First-principles data

## MoV₂O₆ in No. 162, (0001) plane strained biaxially by +1.2%
PBEsol+DMFT results
electronic specific heat coefficient: 121.14 mJ/(mol K²)

## Al₃CuRu₂ in No. 10
PBEsol+DMFT results
electronic specific heat coefficient: 5.448 mJ/(mol K²)

## IrCo2PtSi4 in Pmmm
PBEsol+DMFT results
electronic specific heat coefficient: 26.160 mJ/(mol K²)

## VTi₂SSe₅ in No. 156
PBEsol+DMFT results
electronic specific heat coefficient: 25.911 mJ/(mol K²)